According to HSE06, PbSnMgTe3 (Imm2) has a calculated min. direct gap of 1.256 eV.
At the HSE06 level, AgKF2 (R-3m) shows a calculated min. direct gap of 5.328 eV.
At the PBEsol level, WPbBaO6 (P312) (2 GPa) shows a calculated min. direct gap of 1.445 eV.
At the vdW-DF-C09 level, ZnHg2Mg2Te5 (I-4m2) ((001) plane strained biaxially by +2%, remaining dimensions unchanged) shows a calculated min. direct gap of 0.584 eV.
According to HSE06, Rb2ZnO2 (Ibam) (on the lattice of K2ZnO2) has a calculated min. direct gap of 4.187 eV.
At the mBJ level, MoBiN3 (Cmcm) shows a calculated min. direct gap of 1.490 eV.
According to PBEsol, orthorhombic yttrium indate (sheared by +0.75% between the [001] and [010] axes) has a calculated min. direct gap of 2.774 eV.
According to RS-DDH, ordered Zn0.5Cd0.5Te (P-4m2) has a calculated min. direct gap of 1.567 eV.